First-principles data

We ran r2SCAN with spin–orbit coupling on free carriers (electrons) in 6H-ZnS and found that its highest power factor over relaxation time (300 K) is 1.7 ×10¹⁰ W/(m K² s) and its highest power factor over relaxation time (900 K) is 9.3 ×10¹⁰ W/(m K² s).
We ran r2SCAN+rVV10 shifted to the HSE06 gap on C$_{16}$H$_{16}$CdO$_{10}$S (C2, #5) and found that its onset of direct absorption at 1 per μm is 4.60 eV, its calculated onset above band gap is 0.00 eV, its onset of direct absorption at 10 per μm is 4.60 eV, its direct absorption at 589 nm is 0.00 per μm and its efficiency of an ideal solar cell 0.5 μm thick by direct absorption is 0.0 %.
We ran r2SCAN meta-GGA on the Sr-Pd-Al compound SrPd$_{3}$Al$_{2}$ (P6/mmm, #191) and found that its formation energy is -0.86 eV per atom.
When Cs2SrNiF6 (Fm-3m) is calculated with r2SCAN+U shifted to the HSE06 gap, the onset of direct absorption at 10 per μm is 6.91 eV, the direct absorption at 589 nm is 0.00 per μm and the efficiency of an ideal solar cell 0.5 μm thick by direct absorption is 0.0 %.
When free carriers (electrons) in Ag$_{2}$GeTeO$_{6}$ (R3, #146) is calculated with HSE06 with spin–orbit coupling, the Seebeck coefficient at 900 K (doping 1e+18 per cm³) is -481 μV/K, the Seebeck coefficient at 900 K (doping 1e+19 per cm³) is -286 μV/K and the Seebeck coefficient at 900 K (doping 1e+20 per cm³) is -116 μV/K.
When PtCu3 (C2/m) is calculated with r2SCAN meta-GGA, the volume is 12.6 Å³ per atom.
We ran r2SCAN+rVV10 on α-metaboric acid (H$_{3}$B$_{3}$O$_{6}$) and found that its gap slope with pressure is 143 meV/GPa, its calculated gap slope with log volume is -2.64 eV, its calculated least direct gap slope with log volume is -2.65 eV and its hydrostatic bulk modulus is 18.4 GPa.
When the V-Mo-Cr compound VMo$_{4}$Cr (P4/mmm, #123) is calculated with r2SCAN meta-GGA, the mean interband ε2 from 800 to 2500 nm is 34.
When the (10-12) surface of HfNb2C3 (P-3m1) (ending in HfNb2C3 over HfNb2C3) is calculated with r2SCAN meta-GGA, the tensile surface stress averaged over directions is 3.3 N/m.
When CoNiHf3Si4 (Cm) is calculated with HSE06 hybrid DFT, the density of states within about 0.2 eV of the Fermi level is 0.310 states/eV per atom.
When the La-Mn-Al compound LaMnAl$_{4}$ (Cmcm, #63) is calculated with r2SCAN meta-GGA, the formation energy is -0.33 eV per atom.
We ran HSE06 with spin–orbit coupling on free carriers (electrons) in Sr$_{3}$Ga$_{2}$O$_{6}$ (strontium gallium oxide) (I4/mmm, #139) and found that its highest power factor over relaxation time (300 K) is 3.0 ×10¹⁰ W/(m K² s), its highest power factor over relaxation time (600 K) is 8.6 ×10¹⁰ W/(m K² s) and its highest power factor over relaxation time (900 K) is 14 ×10¹⁰ W/(m K² s).
We ran r2SCAN+rVV10 on CrB-type TaB(001) grown on orthorhombic BaB$_{2}$Se$_{6}$(001) and found that its shortest distance across is 2.01 Å and its interface dipole is -0.69 eV.
When the La-Pd-Al compound La$_{2}$Pd$_{2}$Al (Immm, #71) is calculated with r2SCAN meta-GGA, the states at the Fermi level per eV per atom of its element (La 5d) is 0.83, the states at the Fermi level per eV per atom of its element (La 4f) is 0.11, the states at the Fermi level per eV per atom of its element (Pd 4d) is 0.21 and the states at the Fermi level per eV per atom of its element (Al 3p) is 0.79.
When Sr$_{3}$NiIrO$_{6}$ (strontium nickel iridium oxide) (R-3c, #167) is calculated with r2SCAN+U, the bulk modulus is 120 GPa.
We ran LC-ωPBE+SOC on Ag2CaPbBr6 (R3) and found that its bulk modulus is 29 GPa.
When Ge(SeO$_{3}$)$_{2}$ (Pa-3, #205) is calculated with r2SCAN meta-GGA, the mean on site force constant (Ge) is 419 N/m, the mean on site force constant (Se) is 522 N/m and the mean on site force constant (O) is 265 N/m.
When Zr2Nb2Pd (I4/mmm) is calculated with r2SCAN meta-GGA, the unscreened plasma energy of free electrons is 4.72 eV, the least unscreened plasma energy over polarisations is 3.82 eV, the lowest plasmon is 10.93 eV, the plasmonic quality −ε1/ε2 at 633 nm is 0.27, the sunlight absorbed by an opaque piece is 35 % and the daylight through a 10 nm film is 18 %.
We ran r2SCAN+rVV10 with HSE06 band edges on $\mathrm{v_{S}}$ in SrAu$_{2}$S$_{2}$ (strontium gold sulfide) (I4$_{1}$/amd, #141) (growth conditions most conducive to defect formation) and found that its formation energy with Fermi level at valence band top (charge +2) is 1.51 eV, its formation energy with Fermi level at valence band top (charge +1) is 1.60 eV, its formation energy with Fermi level at valence band top (charge 0) is 1.80 eV, its formation energy with Fermi level at valence band top (charge -1) is 4.03 eV, its formation energy with Fermi level at valence band top (charge -2) is 5.85 eV and its formation energy with Fermi level at valence band top (charge -3) is 8.62 eV.
When the Mn-Ni-Pd compound MnNiPd$_{2}$ (P4/mmm, #123) is calculated with r2SCAN meta-GGA, the net magnetic moment is 1.35 μB per atom.
When FrSc$_{5}$S$_{8}$ (francium scandium sulfide) (C2/m, #12) is calculated with r2SCAN meta-GGA, the electrons per atom (filled shells, Sc 3d) is 1.6, the electrons per atom (filled shells, S 3p) is 4.8 and the band centre from the valence band top (filled shells, S 3p) is -2.00 eV.
We ran r2SCAN+U on Sr$_{6}$Co$_{5}$O$_{15}$ (strontium cobalt oxide) (C2, #5) (at 600 kelvin) and found that its lattice thermal conductivity is 1.8 W/(m K), its isotopically pure lattice thermal conductivity is 1.8 W/(m K), its lattice thermal conductivity in 100 nm grains is 1.7 W/(m K), its lattice thermal diffusivity is 0.58 mm²/s, its isochoric heat capacity is 3.08 MJ/(m³ K) and its heat capacity weighted anharmonic linewidth percent of frequency is 6.2.
When R-3m BaTiF6(11-20) on Fddd RuAl2(111) is calculated with r2SCAN+rVV10 with HSE06 band edges, the valence offset (film less substrate) is -6.67 eV and the conduction offset (film less substrate) is -0.628 eV.
We ran r2SCAN meta-GGA on the Ce-Ni-Zn compound CeNiZn (P-62m, #189) and found that its elastic constant (C11) is 116 GPa, its elastic constant (C12) is 54.3 GPa, its elastic constant (C13) is 81.1 GPa, its elastic constant (C33) is 126 GPa and its elastic constant (C44) is 44.6 GPa.